First-principles data

r2SCAN predicts that IrV₅W₂ (I4/mmm) has a shear modulus of 113 GPa, a Young's modulus of 295 GPa, a Poisson ratio of 0.31, a density of 12.2 g/cm³, a hydrostatic bulk modulus of 259 GPa and a universal anisotropy index of 0.31.
AMSET without the carriers' screening of phonons (r2SCAN's bands fitted to HSE06's, with spin-orbit coupling) predicts that FPSrZn (P4/nmm) has a share of polar phonons in the pure crystal's scattering of holes at 600 K of 96 %, a ratio of the best axis's peak power factor with holes at 600 K by AMSET to the worst axis's at that doping of 633.7, a peak power factor with holes at 600 K by AMSET along the best axis of 25.6 μW/(cm K²), a conductivity with 10¹⁹ holes per cm³ at 600 K by AMSET of 13 S/cm and a mobility with 10¹⁹ holes per cm³ at 600 K by AMSET of 8 cm²/(V s).
r2SCAN+rVV10 predicts that Au₇F₄₈PbSb₇Tc (P1) has a density of 5.98 g/cm³ and a cohesive energy of 3.58 eV/atom.
r2SCAN predicts that TlY2F7 (Cmmm) has an energy above hull of 37 meV/atom, a cohesive energy of 5.59 eV/atom, a density of 4.97 g/cm³ and a formation energy with spin-orbit coupling of -3.923 eV/atom.
r2SCAN with spin–orbit coupling gives In₄S₃ (Pnnm) (remark: The undoped crystal's own electrons and holes change the coefficient by 10 μV/K or more up to 10¹⁸ per cm³ at 900 K, and the second set's often at heavier doping and lower temperature too. Those values hang on the gap, and on giving electrons and holes the same relaxation time. r2SCAN usually makes a gap too narrow. HSE06 gives these bands a gap of 1.03 eV) a undoped Seebeck coefficient with scattering by density of states (600 K) of -493 μV/K and a undoped Seebeck coefficient with scattering by density of states (900 K) of -387 μV/K.
r2SCAN+rVV10 gives cubic praseodymium dihydride (110) on tetragonal BST50 (100) [perovskite (110)] (remark: this method failed a lab check: work of separation) a work of separation of 1.98 J/m².
HLE17 gives Ti2Co3Zn (P-3m1) (on the lattice of Mn2Co3Zn) a density of states within about 0.4 eV of the Fermi level of 0.876 states/eV per atom.
r2SCAN gives Cr₄O₂SSe (Pm) a Curie Weiss temperature of -501 K.